According to r²SCAN, Na3AuF4 (P-3m1) has an electronic permittivity by r2SCAN of 2.80. According to r²SCAN, KAg3S2 (C2/m) has an electronic permittivity by r2SCAN of 6.92. At the r²SCAN level, Bi4Si3O12 (I-43d) shows an electronic permittivity by r2SCAN of 3.93. At the r²SCAN level, Tl2InBr3 (Cmcm) shows an electronic permittivity by r2SCAN of 5.89. At the r²SCAN level, Li2SnSe3 (Cc) shows an electronic permittivity by r2SCAN of 5.21. At the r²SCAN level, monoclinic Ba2BiSbO6 shows an electronic permittivity by r2SCAN of 4.90. According to r²SCAN, RbTaB6O12 (R-3c) has an electronic permittivity by r2SCAN of 2.88. At the r²SCAN level, CaTiSiO5 (C2/c) shows an electronic permittivity by r2SCAN of 4.11.